Simulation summary

| Compound | Space group | Case | Theory | Remark | Result |
|---|---|---|---|---|---|
| K<sub>2</sub>CdSnS<sub>4</sub> | #5 | - | PBEsol | - | minimum optical phonon frequency ω<sub>min</sub> at the Γ point (imaginary modes negative) 57.10 1/cm; ⟨ε<sub>∞</sub>⟩ 4.703; orientationally averaged refractive index in the long-wavelength limit 2.169 |
| Ni<sub>2</sub>InSn<sub>3</sub> | #224 | - | PBEsol | - | heat of formation -0.24 eV per atom |
| HP-KB3O5 | C2/c | - | r2SCAN | - | V<sub>zz</sub>(K) -3.66 ×10²¹ V/m²; EFG asymmetry parameter η at the K site 0.31; absolute value of eQV_zz/h at the potassium nucleus 5.33 MHz; highest K NQR frequency 2.71 MHz |
| Na<sub>2</sub>ErBiS<sub>4</sub> | #10 | - | r2SCAN | - | m<sub>e</sub>* along b 0.23 m₀; conduction-band effective mass along a 0.44 m₀; out-of-plane (⊥ ab) electron effective mass m* 4.5 m₀ |
| KCaMnCl<sub>6</sub> | #15 | - | r2SCAN+U+rVV10 | - | m<sub>e</sub>* along b 12 m₀; electron effective mass at 21° from [101] 16 m₀ |
| Mg<sub>6</sub>NPBi<sub>2</sub> | #225 | - | r2SCAN+rVV10 | - | V/N 19.8 A^3/atom |
| CuCoTiS<sub>4</sub> | #74 | - | HSE06 | - | theoretical smallest direct gap 0.14 eV; theoretical fundamental gap including spin–orbit effects 0.14 eV; theoretical smallest same-k valence-to-conduction gap with SOC 0.14 eV |
| Sr<sub>3</sub>AlP<sub>3</sub> | #64 | S substitutional on P, 16g site at (0.16, 0.2, 0.62) | r2SCAN+rVV10 with HSE06 band edges | further charges may be stable | ε(1+/0) − E<sub>v</sub> 1.76 eV; E<sub>c</sub> − ε(1+/0) 0.03 eV |
| BaNi<sub>3</sub>(CO<sub>3</sub>)<sub>4</sub> | #155 | - | r2SCAN+U | Some of its fitted couplings may be false, so none of these values can be relied on | avg. spin mag. moment per Ni (own + induced) 2 Bohr magnetons |
| potassium gadolinium molybdate | #2 | - | r2SCAN | - | vibrational Helmholtz free energy at 50 K 67 meV/atom; vibrational Helmholtz free energy at 100 K 64 meV/atom; vibrational Helmholtz free energy at 200 K 52 meV/atom; vibrational Helmholtz free energy at 298 K 33 meV/atom; vibrational Helmholtz free energy at 600 K -64 meV/atom; vibrational Helmholtz free energy at 1000 K -246 meV/atom |
| neptunium pentafluoride | #87 | - | r2SCAN+rVV10 | - | heat of formation -3.57 eV per atom |
| praseodymium hexaboride | #221 | - | r2SCAN | - | optical absorption per unit volume of a small spherical particle in water between 400 and 700 nm 14 μm²/μm³; optical absorption per unit volume of a small spherical particle in water between 700 and 1350 nm 24 μm²/μm³ |
| Na<sub>5</sub>OsO<sub>6</sub> | #12 | - | r2SCAN | without LO-TO splitting | highest phonon wavenumber at q = 0 (without LO–TO splitting) 737 1/cm |
| Ba<sub>2</sub>AgIn<sub>4</sub>Ga<sub>3</sub> | #115 | - | r2SCAN | - | V<sub>zz</sub>(Ba) -3.73 ×10²¹ V/m²; EFG asymmetry parameter η at the Ba site 0.75; absolute value of eQV_zz/h at the barium nucleus 21.3 MHz; highest Ba NQR frequency 11.6 MHz; V<sub>zz</sub>(Ag) -4.58 ×10²¹ V/m²; EFG asymmetry parameter η at the Ag site 0.00 |
| BaSr<sub>2</sub>Sb<sub>2</sub> | #164 | - | r2SCAN+rVV10 | - | theoretical smallest direct gap 1.79 eV; theoretical fundamental gap including spin–orbit effects 1.34 eV |
| HfCoPdGa | #216 | - | r2SCAN | - | Drude plasma frequency 3.57 eV; RMS Fermi velocity 4.77 ×10⁵ m/s; ρλ 18.8 ×10⁻¹⁶ Ω m² |
| MgVI4 | P2/m | sheet, 2 layers | r2SCAN+D3(BJ) | doubtful | average electron effective mass 1.38 m₀ |
| Ti<sub>3</sub>NbAl<sub>2</sub>C<sub>2</sub> | #156 | - | r2SCAN | - | position of the reflectivity dip 560 nm; R at the reflectance dip 42 % |
| Sr<sub>2</sub>AuSb | #225 | CB electrons | r2SCAN + spin-orbit coupling | The undoped crystal's own electrons and holes change the coefficient by 10 μV/K or more up to 10¹⁸ per cm³ at 600 K and up to 10¹⁹ at 900 K, and the second set's often at heavier doping and lower temperature too. Those values hang on the gap, and on giving electrons and holes the same relaxation time. r2SCAN usually makes a gap too narrow. HSE06 gives these bands a gap of 0.70 eV | highest power factor normalised by the relaxation time at 300 K with a Seebeck coefficient of magnitude no less than 100 microvolts per K 47 ×10¹⁰ W/(m K² s) |
| LiUN2 | I41/amd | (001) surface, 5.5 Å film | LDA | doubtful: it includes the strain energy of another functional's geometry | surface formation energy 0.97 J/m^2 |
| In<sub>3</sub>O<sub>2</sub>F<sub>5</sub> | #62 | - | r2SCAN | - | theoretical E<sub>gap</sub> 2.11 eV |
| NdMnGe | #129 | - | r2SCAN | - | real part of the relative permittivity at 633 nm 6.7; imaginary part of the dielectric function at 633 nm 22 |
| NaLuCo<sub>4</sub>O<sub>8</sub> | #216 | - | r2SCAN | - | average electron effective mass 0.96 m₀ |
| LaPt2ZnGa | I-4m2 | - | r2SCAN | - | V<sub>zz</sub>(La) 11.0 ×10²¹ V/m²; EFG asymmetry parameter η at the La site 0.00; absolute value of eQV_zz/h at the lanthanum nucleus 54.6 MHz; highest La NQR frequency 11.7 MHz; V<sub>zz</sub>(Zn) -0.08 ×10²¹ V/m²; EFG asymmetry parameter η at the Zn site 0.00 |